Simulation summary

When ordered Ba$_{0.5}$Sr$_{0.5}$In$_{0.25}$Ga$_{0.75}$Al in I4mm is calculated with r2SCAN, the density of states within about 0.4 eV of the Fermi energy is 0.290 states/eV per atom, the highest zone-center phonon frequency of the computed cell is 266.3 cm^-1 and the energy relative to the composition-weighted average of BaSrGa$_2$Al$_2$ and BaSrIn$_2$Al$_2$ in their P4mm forms is 5.306 meV per atom.